Calculated properties

Calculations on RhY5Se4 (I4/mmm) with r2SCAN yield a wavelength (dip in reflectance) of 530 nm and a reflectance (dip in reflectance) of 19 %.

Calculations on PaCsH2Cl8 (P-1) with r²SCAN+rVV10 yield a bulk modulus of 12 GPa.

Calculations on Pb2NbTi3C2 (P3m1) with r²SCAN+rVV10 yield a volume of 15.6 Å³/atom.

Calculations on GdRu4Sn6 (I-42m) with r2SCAN yield a states at the Fermi level per eV per atom of its element (Gd 5d) of 0.50, a states at the Fermi level per eV per atom of its element (Gd 4f) of 0.059, a states at the Fermi level per eV per atom of its element (Ru 4d) of 0.84, a states at the Fermi level per eV per atom of its element (Sn 5s) of 0.029 and a states at the Fermi level per eV per atom of its element (Sn 5p) of 0.33.

With r2SCAN, we obtain for a (001)-oriented surface of Ag2SO3 (P21/c) (outermost layer O, subsurface Ag, from the bulk band edges) a surface ionization energy of 6.16 eV.

With a dielectric-dependent hybrid + SOC, we obtain for a β-Al1.5In0.25Ga0.25O3/β-Al0.5In0.25Ga1.25O3 heterostructure, pseudomorphic on β-Al1.25In0.25Ga0.5O3(−201) an electron barrier from the first layer into the second of -0.747 eV, a computed first layer's gap of 6.329 eV and a computed second layer's gap of 5.242 eV.

Calculations on the point defect F_{S} in InSiS3 (C2/m) (Wyckoff site 4i, x = 0.31, y = 0, z = 0.11) with r²SCAN+rVV10 with HSE06 band edges yield an emission width at 300 K (hole capture at charge 0) of 0.41 eV.

With r²SCAN+U, we obtain for Ca2TiWO6 (P21/c) a log moment slope with log volume of 0.26 and a hydrostatic bulk modulus of 187 GPa.

With r²SCAN+D4, we obtain for a (100)-oriented surface of ordered Cd0.8Zn0.2Te (I-4) (15.2 Å thick) a surface electron affinity of 4.12 eV.

Calculations on Nb2Y5O12 (C2/m) with r2SCAN yield a distance to the next valence band of its spin of 2.07 eV.

With r²SCAN+rVV10, we obtain for half-Heusler SnRhTa a net magnetic moment of 0.00 μB/atom.

Calculations on Ir2La2Ca (P4/mbm) with r2SCAN yield a formation energy of -0.60 eV/atom.

Calculations on LiPb2Br6 (Pnnm) with r²SCAN+rVV10 yield a resistivity times mean free path along worst axis of 90.2 ×10⁻¹⁶ Ω m².

With r2SCAN, we obtain for MgSr2S3 (P-3m1) an energy above hull of 71 meV/atom, a cohesive energy of 4.49 eV/atom and a density of 3.41 g/cm³.

With r2SCAN, we obtain for ErHoO2Se (P21/m) a mean Bader basin volume (Ho) of 14.3 Å³, a mean Bader basin volume (Er) of 14.0 Å³, a mean Bader basin volume (O) of 13.0 Å³ and a mean Bader basin volume (Se) of 35.7 Å³.

Calculations on RhZnGa2 (Cmcm) with r2SCAN yield an absorption of a small sphere in water (400 to 700 nm) of 14 μm²/μm³ and an absorption of a small sphere in water (700 to 1350 nm) of 4.7 μm²/μm³.